AgCuCdSiSe4 (I-4) by r2SCAN with spin–orbit coupling → r2SCAN gap with the coupling 0.62 eV
hexagonal Ca2ZnP2 (#194) by r2SCAN with spin–orbit coupling → r2SCAN gap with the coupling 0.81 eV
K2SnCl6 (P21/c) by r2SCAN with spin–orbit coupling → r2SCAN gap with the coupling 3.28 eV
tetragonal NaPa(AsO4)2 (#119) by r2SCAN with spin–orbit coupling → r2SCAN gap with the coupling 3.10 eV
monoclinic CsP2AtO8 (#12) by r2SCAN with spin–orbit coupling → r2SCAN gap with the coupling 2.16 eV
orthorhombic Na2InSn2Cl7 (#44) by r2SCAN with spin–orbit coupling → r2SCAN gap with the coupling 2.20 eV
monoclinic Ag2HgSnSe2S2 (#5) by r2SCAN with spin–orbit coupling → r2SCAN gap with the coupling 0.21 eV
monoclinic LaGaI4 (#12) by r2SCAN with spin–orbit coupling → r2SCAN gap with the coupling 1.75 eV
C10H9N3O2 (P-1) by r2SCAN with spin–orbit coupling → r2SCAN gap with the coupling 1.94 eV
tetragonal BaPd2S3 (#92) by r2SCAN with spin–orbit coupling → r2SCAN gap with the coupling 0.89 eV
cubic perovskite RbMgF3 by r2SCAN with spin–orbit coupling → r2SCAN gap with the coupling 8.31 eV
tetragonal Mg2HgCdS4 (#121) by r2SCAN with spin–orbit coupling → r2SCAN gap with the coupling 2.02 eV